DFT results

Co3 Ni1 S1 Se7 [Cm, #8] was studied in rVV10, where its unit-cell volume (Z = 2) equals 443.5 Å³.
Within r²SCAN, the W-Ru compound WRu2 [Immm, #71] is found to have a unit-cell volume of 86.16 Å³ and a number of formula units Z of 2.
Within r²SCAN+U+rVV10, FeH10C8O12 [P-1] is found to have a unit-cell volume (Z = 1) of 279.3 Å³ and a volume per atom of 9.010 Å³.
Ca1 Ge38 Se32 Tc1 Te8 [P1, #1] was studied in r²SCAN, where its unit-cell volume equals 2048 Å³ and its number of formula units Z equals 1.
the Mg-Y-Sn compound Mg3Y4Sn [R-3m, #166] was studied in GGA-PBEsol, where its unit-cell volume (hexagonal axes) equals 621.7 Å³ and its number of atoms in the cell equals 24.
NOF [P212121] was studied in rVV10 (remark: doubtful), where its unit-cell volume equals 162.2 Å³ and its number of formula units Z equals 4.
Within PET-MAD-S 1.6 (machine-learned potential), the cesium lead bromide CsPbBr3 [Amm2, #38] is found to have a unit-cell volume (20 atoms) of 813.3 Å³.
Within GGA-PBE, Al1 As1 In2 P2 [P3m1, #156] is found to have a unit-cell volume (Z = 1) of 152.5 Å³.
C5 Si3 Ti2 [I-4m2, #119] was studied in r²SCAN, where its unit-cell volume (Z = 2) equals 228.5 Å³.
Within GGA-PBEsol, the Au-Cu compound Au3Cu4 [Fmmm, #69] is found to have a unit-cell volume of 386.1 Å³ and a number of atoms in the cell of 28.
Within r²SCAN, the actinium protactinium plutonium nitride Ac2PaPuN6 [P21/c, #14] is found to have a unit-cell volume (20 atoms) of 316.6 Å³.
Within DFT-LDA, B1 C1 Cu1 Y1 [P4/nmm, #129] is found to have a unit-cell volume of 95.42 Å³ and a number of atoms in the cell of 8.
Ge3 Hf3 N8 [C2, #5] was studied in PET-MAD-S 1.6 (machine-learned potential), where its unit-cell volume equals 347.3 Å³ and its number of atoms in the cell equals 28.
Heusler Co2FeSn was studied in PET-OMat-S (machine-learned potential), where its unit-cell volume equals 214.7 Å³ and its number of formula units Z equals 4.
Within r²SCAN, the Fe-Pt-Ga compound FePtGa2 [P4/mmm, #123] (remark: doubtful: it relaxed to a cell whose proportions differ from the given one's by over 8%) is found to have a unit-cell volume (Z = 1) of 55.96 Å³.
Within r²SCAN, the lanthanum copper rhodium oxide La2CuRhO6 [R-3, #148] is found to have a unit-cell volume (hexagonal axes) of 363.3 Å³ and a number of atoms in the cell of 30.
Within GGA-PBEsol, Lu2 N1 O1 [Imma, #74] is found to have a unit-cell volume (Z = 8) of 407.2 Å³.
Within MACE-MPA-0 (machine-learned potential), Ge3Si [P-4m2] is found to have a unit-cell volume of 89.76 Å³, a number of formula units Z of 1 and a volume per atom of 22.44 Å³.
Within GGA-PBEsol, the Rh-Fe compound Rh4Fe [R-3m, #166] is found to have a unit-cell volume (hexagonal axes) of 196.9 Å³, a number of atoms in the cell of 15 and a volume per atom of 13.13 Å³.
Within rVV10, γ-Ag2WO4 [Fd-3m, #227] is found to have a unit-cell volume (56 atoms) of 841.7 Å³.
Within r²SCAN, the W-Pt compound W2Pt3 [I4/mmm, #139] is found to have a unit-cell volume of 153.6 Å³, a number of formula units Z of 2 and a volume per atom of 15.36 Å³.
ZnHfN2 [I-42d] was studied in r²SCAN, where its unit-cell volume equals 215.0 Å³ and its number of atoms in the cell equals 16.
Within PET-MAD-S 1.6 (machine-learned potential), the indium gallium phosphide In6GaP7 [R3m, #160] is found to have a unit-cell volume (hexagonal axes) of 1047 Å³ and a number of formula units Z of 3.
the magnesium palladium phosphide MgPd5P [P4/mmm, #123] was studied in r²SCAN, where its unit-cell volume equals 105.5 Å³ and its number of atoms in the cell equals 7.
Within DFT-LDA, the magnesium mercury selenide MgHgSe2 [R3m, #160] is found to have a unit-cell volume (hexagonal axes) of 319.2 Å³, a number of formula units Z of 3 and a volume per atom of 26.60 Å³.
Y3Zn2Si4 [C2/m] was studied in r²SCAN, where its unit-cell volume (Z = 2) equals 344.7 Å³ and its volume per atom equals 19.15 Å³.
Within PET-MAD-S 1.6 (machine-learned potential), BeAg2PbTe4 [Ama2] is found to have a unit-cell volume of 1010 Å³, a number of atoms in the cell of 32 and a volume per atom of 31.58 Å³.
Within DFT-LDA, the Cr-Al compound CrAl3 [I4/mmm, #139] (remark: not the ground state) is found to have a unit-cell volume of 220.6 Å³ and a number of formula units Z of 4.
rock-salt MoN was studied in r²SCAN, where its unit-cell volume (8 atoms) equals 80.83 Å³.
the Ho-Mn-Au-Cu compound Ho3Mn5Au4Cu2 [Pmmn, #59] was studied in GGA-PBE, where its unit-cell volume equals 518.0 Å³, its number of formula units Z equals 2 and its volume per atom equals 18.50 Å³.
Bi1 Sb1 Te3 [Cm, #8] was studied in DFT-LDA, where its unit-cell volume equals 655.9 Å³, its number of formula units Z equals 4 and its volume per atom equals 32.80 Å³.
Ta5B6 [Cmmm] was studied in r²SCAN, where its unit-cell volume equals 234.1 Å³ and its number of formula units Z equals 2.